Simulation summary

Formula; Space group; Theory; Calculated Eg^dir [eV]; Calculated band gap including spin-orbit coupling [eV]
NpTl₂KBr₆; P2₁/c; r2SCAN+U; 2.82; 2.49